First-principles data

r2SCAN gives orthorhombic strontium zirconate in Pnma, #62 a directionally averaged linear thermal expansion coefficient αL at 1000 K of 9.6 ppm/K and a directionally averaged linear thermal expansion coefficient αL at 1300 K of 9.7 ppm/K.